DFT results

r²SCAN gives the (100) surface of Gd2CuO4 (space group I4/mmm) (3.9 Å film) a surface ionization energy of 5.27 eV.
r²SCAN predicts that GaGeN₄P (space group R3, no. 146) has a volume of 11.4 Å³ per atom.
r²SCAN predicts that NaNb₃O₁₆Te₄ (space group P2₁/m, no. 11) has a computed band gap of 2.44 eV.
r²SCAN gives LaMg2GaSn (space group I4mm) an electrons per atom (filled shells, Ga 4p) of 3.0, a band centre from the Fermi level (filled shells, Ga 4p) of -2.20 eV, an electrons per atom (filled shells, Sn 5s) of 1.4, a band centre from the Fermi level (filled shells, Sn 5s) of -7.81 eV, an electrons per atom (filled shells, Sn 5p) of 3.5 and a band centre from the Fermi level (filled shells, Sn 5p) of -2.51 eV.